- CuCsH2S2 in P21/c, #14: r²SCAN+rVV10 unit cell volume 283.2 Å³, number of atoms in the cell 12
- lanthanum bismuth aluminum oxide LaBiAl2O6 in Imm2, #44: MACE-MPA-0 (machine-learned potential) volume of the conventional unit cell 225.3 Å³, number of formula units Z 2
- Al3Co3V2NbLi3 in Imm2, #44: r2SCAN unit cell volume (Z = 2) 291.9 Å³
- tantalum zirconium vanadium nitride TaZrVN3 in P-6, #174: r2SCAN cell volume 66.28 Å³, number of formula units Z 1, volume per atom 11.05 Å³
- zirconium tungsten molybdenum nitride ZrWMo4N6 in P3m1, #156: PET-MAD-S 1.6 (machine-learned potential) cell volume V (Z = 1) 124.4 Å³, volume per atom 10.37 Å³
- CoCu3 in I4/mmm: LDA cell volume V 85.41 Å³, number of formula units Z 2
- Sr2Ca2Cd2P2BiSb in Cm, #8: optB88-vdW unit cell volume (Z = 2) 587.6 Å³
- monoclinic GaTlSe2: HSE06+D3 (remark: D3 may have made this false; it relaxed far from the starting structure) cell volume V 1798 Å³, number of atoms in the cell 64
- barium palladium fluoride BaPdF6 in R-3m, #166: r2SCAN unit cell volume (hexagonal axes) 347.5 Å³, number of formula units Z 3
- β-AuCd: PBE volume of the unit cell (2 atoms) 38.88 Å³
- MoSiC2 in P63mc, #186: PET-OMat-S (machine-learned potential) volume of the conventional unit cell (Z = 2) 92.92 Å³, volume per atom 11.62 Å³
- manganese phosphide Mn2P in I4/mcm, #140: r2SCAN cell volume (Z = 4) 127.0 Å³
- CaLaNi8B2 in P6/mmm: r2SCAN cell volume 149.4 Å³, number of atoms in the cell 12
- intermetallic Mo4Rh3Pt in Cmm2, #35: PET-OMat-S (machine-learned potential) conventional cell volume (16 atoms) 238.1 Å³
- intermetallic La3RuGa in Fmmm, #69: PET-MAD-S 1.6 (machine-learned potential) cell volume 1039 Å³, number of formula units Z 8
- Zn4K4H6Te3 in Cmc21, #36: r²SCAN+rVV10 volume of the conventional unit cell 1508 Å³, number of formula units Z 4
- clinosafflorite (CoAs2): r2SCAN unit-cell volume (Z = 4) 184.0 Å³
- nickel cobalt scandium fluoride NiCoScF7 in P-1, #2: r²SCAN+U unit-cell volume (20 atoms) 240.8 Å³
- Mg3BeSeTe3 in P3m1, #156: PET-MAD-S 1.6 (machine-learned potential) cell volume (8 atoms) 231.9 Å³
- GaInPAs in P3m1, #156: PBEsol unit cell volume 96.06 Å³, number of atoms in the cell 4
- intermetallic TiCuNiGa in F-43m, #216: r2SCAN unit cell volume (Z = 4) 204.9 Å³
- PbZrCl6 in C2/m: r²SCAN+rVV10 unit cell volume 455.7 Å³, number of atoms in the cell 16
- pyrite-type NiS2: vdW-DF-cx unit cell volume 171.7 Å³, number of atoms in the cell 12
- chalcopyrite MgGeAs2: r2SCAN unit-cell volume (Z = 4) 394.6 Å³